First-principles data

compound; space group; theory; result
BN₃Ti₆; P2₁/m; r2SCAN meta-GGA; "unit cell volume 227.8 Å³; number of formula units Z 2; volume per atom 11.39 Å³"
ordered Hf₀.₇₅Zr₀.₂₅O₂; P1̄; r2SCAN meta-GGA; "volume of the conventional unit cell (24 atoms) 277.7 Å³; volume per atom 11.57 Å³"
HfO; P-62m; SCAN+rVV10; unit cell volume (6 atoms) 72.55 Å³
HfZr3Se8; I-42m; DFT (PBEsol); cell volume (24 atoms) 560.3 Å³